mTASK gives a 2D slab of MnSeTe a density of states within about 0.2 eV of the Fermi energy of 0.329 states/eV per atom, a spin polarization near the Fermi level of 67.85 % and a largest atomic spin magnetic moment of 3.926 μ_B.
PBEsol gives tetragonal Ga2S2Te [I41md, no. 109] (-1.5% [100] uniaxial strain) an εs of 9.6.
r2SCAN with HSE06 band edges gives a bismuth monovacancy in orthorhombic Sr2Bi2O7 [Imma, no. 74] (4d (0.25, 0.25, 0.75), μi fixed by equilibrium with the decomposition products) (remark: further charges may be stable) a ΔEf(q = +3) with the Fermi energy at the VBM of 0.91 eV and a ΔEf(q = +2) with the Fermi energy at the VBM of 2.40 eV.
r2SCAN+rVV10 predicts that ArSe2 [P21] has an atomic volume of 30.8 Å³ per atom.
r2SCAN predicts that orthorhombic calcium metagermanate perovskite (at 600 kelvin) has a frequency below which phonons contribute 50% of κL of 95 cm-1 and a frequency below which phonons contribute 90% of κL of 354 cm-1.
PBEsol predicts that a neutral scandium monovacancy (site 2 of 3) in tetragonal Sc5IrPt4 [P4/mmm, no. 123] (supercell size: 40 atoms) has a density of states within about 0.4 eV of the Fermi energy of 0.586 states/eV per atom.
r2SCAN predicts that orthorhombic CoInSn2 [Immm, no. 71] has a formation energy of 0.10 eV per atom.
r2SCAN predicts that monoclinic Rb2Bi2(SeO3)3F2 [Cm, no. 8] (remark: signs depend on the cell's orientation) has a linear EO (Pockels) coefficient r62 of -19.8 pm/V, a linear EO (Pockels) coefficient r42 of 12.1 pm/V, a linear EO (Pockels) coefficient r23 of 5.07 pm/V, a linear EO (Pockels) coefficient r21 of -4.77 pm/V, a linear EO (Pockels) coefficient r53 of -3.17 pm/V and a linear EO (Pockels) coefficient r31 of -3.12 pm/V.
r2SCAN+rVV10 gives trigonal MgSb4Te7 [P-3m1, no. 164] a DOS at EF with SOC of 0.003 per eV per atom.
r2SCAN+rVV10 gives In23.2Al13Si3.1O60.6 glass (remark: a learned potential made the glass) a density of 5.49 g/cm³.
PET-MAD-S 1.6 (machine-learned potential) predicts that trigonal In2B2PSb3 [P3m1, no. 156] has a frequency of the lowest Γ-point optical mode (negative values denote imaginary frequencies) of 31.99 cm-1.
r2SCAN gives rhombohedral La4Sb3S [R-3m, no. 166] a density of 6.05 g/cm³, an energy relative to competing phases of 27 meV atom⁻¹, an energy of cohesion of 5.02 eV per atom and a DOS at the Fermi level of 0.30 per eV per atom.
HSE06 gives niobium incorporated on the tungsten sublattice adjacent to phosphorus incorporated on the selenium sublattice in 2H-tungsten(IV) selenide (remark: shallow levels aren't counted) a highest stable charge state of 0 e and a q_min (most negative stable charge) of -2 e.
r2SCAN gives orthorhombic Hf3AlC [Cmcm, no. 63] a cell parameter a of 3.341 angstrom, a unit cell dimension b of 11.46 angstrom and a length of lattice vector c of 8.991 angstrom.
PBEsol gives ZrNbAlC [P63mc] a stiffness matrix element C33 of 256.4 GPa, a stiffness matrix element C44 of 121.2 GPa, a Poisson's ratio (Voigt–Reuss–Hill average) of 0.222, an aggregate compressional wave velocity VP of 7.121 km s⁻¹, a speed of sound (shear waves, polycrystal) of 4.255 km s⁻¹ and a θD^el of 562.1 K.
r2SCAN+rVV10 predicts that hydrazine borane (BN2H7) has a main component Vzz of the EFG tensor at B of 1.49 ×10²¹ V/m², a quadrupole asymmetry parameter for boron of 0.21, a magnitude of e²qQ/h at the B site of 1.46 MHz and a highest NQR transition frequency for B of 0.736 MHz.
HSE06 + SOC predicts that monoclinic ordered CdGeAs0.5P1.5 [C2, no. 5] has an intrinsic Seebeck coefficient at 900 K of -454 uV/K.
LDA predicts that tetragonal CrPd5P [P4/mmm, no. 123] has a density of states within about 0.4 eV of the Fermi energy of 0.704 states/eV per atom, a spin polarization near the Fermi level of 71.98 % and a largest atomic spin magnetic moment of 3.266 μ_B.
r2SCAN gives Ti3PdO [I4/mcm] a bulk resistivity times mean free path along the axis where the product is largest of 19.4 ×10⁻¹⁶ Ω m² and a current spin polarization of -8 %.
HSE06 predicts that LiCd2GaTe4 [I-42m] has a theoretical band gap of 2.08 eV.
HSE06 predicts that Pb2Cl5F [I4mm] has a formation energy of -1.02 eV per atom.
r2SCAN predicts that monoclinic CoCrS3 [P21/m, no. 11] has a magnitude of e²qQ/h at the Cr site of 5.60 MHz and a highest NQR transition frequency for Cr of 2.81 MHz.
r2SCAN+rVV10 with HSE06 band edges predicts that cubic BeTe(110)/cubic SiGe(110) has a valence band offset (BeTe relative to SiGe) of -0.796 eV and a conduction band offset (BeTe relative to SiGe) of 0.580 eV.
r2SCAN gives rhombohedral Zn2GaSbO6 [R3, no. 146] (at 300 kelvin) a κL of 7.0 W m⁻¹ K⁻¹, a monoisotopic lattice thermal conductivity of 7.0 W m⁻¹ K⁻¹, a κ_lat (grain size 100 nm) of 4.3 W m⁻¹ K⁻¹, a lattice thermal diffusivity of 2.3 mm²/s, a CV per unit volume of 3.04 MJ/(m³ K) and a heat-capacity-weighted phonon–phonon linewidth in per cent of frequency of 2.4.